HgCu$_{2}$SiSe$_{4}$ (space group Pmn2$_{1}$, #31), vacancy on the Cu sublattice (VCu), Δμ at the growth limit of lowest defect ΔH$_{f}$ by r²SCAN with HSE06 band edges → formation energy with Fermi level in mid gap 0.13 eV
CaSe$_{2}$O$_{5}$ (space group Pbca, #61), vacancy on the O sublattice (VO), growth environment most conducive to this defect, lattice site 8c (0.24, 0.13, 0.77) by r²SCAN with HSE06 band edges (remark: further charges may be stable) → formation energy with Fermi level in mid gap 1.08 eV
orthorhombic Sb$_{2}$Se$_{3}$, F substitutional on Se (FSe), growth environment most conducive to this defect, lattice site 4c (0.37, 0.25, 0.55) by r²SCAN+rVV10 with HSE06 band edges (remark: further charges may be stable) → formation energy with Fermi level in mid gap 0.51 eV
LaSb$_{5}$O$_{12}$ (space group R$\bar{3}$m, #166), F substitutional on O (FO), 18h site at (0.12, 0.88, 0.13), under the most favorable growth conditions for the defect by r²SCAN with HSE06 band edges → formation energy with Fermi level in mid gap 0.66 eV
BaY2Te4 (space group Pnma), Y vacancy, site 4c at 0.06 0.25 0.39, in the growth that favours it most by r²SCAN+rVV10 with HSE06 band edges (remark: further charges may be stable) → formation energy with Fermi level in mid gap 1.68 eV
Tl$_{2}$GeSe$_{3}$ (space group P$\bar{1}$, #2), Sb substitutional on Ge (SbGe), Δμ at the growth limit of lowest defect ΔH$_{f}$ by r²SCAN+rVV10 with HSE06 band edges → formation energy with Fermi level in mid gap 0.60 eV
CuAu-ordered Ga2AsP (space group P-4m2), P vacancy, in the growth that favours it most by r²SCAN with HSE06 band edges (remark: further charges may be stable) → formation energy with Fermi level in mid gap 2.83 eV
wurtzite-derived MgGeN$_{2}$, Sb substitutional on Ge (SbGe), Δμ at the growth limit of lowest defect ΔH$_{f}$ by r²SCAN with HSE06 band edges → formation energy with Fermi level in mid gap 2.04 eV
Sr$_{2}$GaTaO$_{6}$ (strontium gallium tantalum oxide) (space group I4/m, #87), vacancy on the Ta sublattice (VTa), Δμ at the growth limit of lowest defect ΔH$_{f}$ by r²SCAN with HSE06 band edges → formation energy with Fermi level in mid gap 1.77 eV
Hf7TiO16 (space group P1), Al on Hf's site, site 1a at 0.01 0.52 0.06, in the growth that favours it most by r²SCAN with HSE06 band edges (remark: further charges may be stable) → formation energy with Fermi level in mid gap 0.92 eV
olivine-type Mg2SiS4 (space group Pnma), Si on S's site, site 8d at 0.17 0.52 0.25, in the growth that favours it most by r²SCAN with HSE06 band edges (remark: further charges may be stable) → formation energy with Fermi level in mid gap 3.60 eV
CaAg2SiSe4 (space group I222), Sr on Ag's site, in the growth that favours it most by r²SCAN+rVV10 with HSE06 band edges (remark: further charges may be stable) → formation energy with Fermi level in mid gap 1.15 eV